Computed values

Compound	Theory	Remark	Gate dielectric density [g/cm^3]	ε∞ of the gate dielectric
amorphous Tb₀.₆Hf₀.₄O₁.₇ on GaN	r2SCAN	a learned potential made the glass	8.409	3.941
amorphous Si₀.₇Sr₀.₃O₁.₇ on InAs	r2SCAN	a learned potential made the glass; this method failed its lab check	2.895	2.362
amorphous Lu₀.₇Al₀.₃O₀.₉₁N₀.₃₉ on 4H-SiC	r2SCAN	a learned potential made the glass	7.86	4.06
amorphous Ta₀.₉Sr₀.₁O₂.₃₅ on GaN	r2SCAN	a learned potential made the glass	6.821	3.843
amorphous Sc₀.₆Si₀.₄O₁.₀₃N₀.₄₄ on GaN	r2SCAN	a learned potential made the glass	3.230	3.908